Calculated properties

Hg$_5$S$_3$SeTe (space group R3m) by r2SCAN → density ρ 7.609 g/cm3, ⟨d$_{NN}$⟩ 2.608 angstrom, a-axis length 4.314 angstrom, cell length c 53.05 angstrom, average of the 4 shortest interatomic distances from the Hg site 2.649 angstrom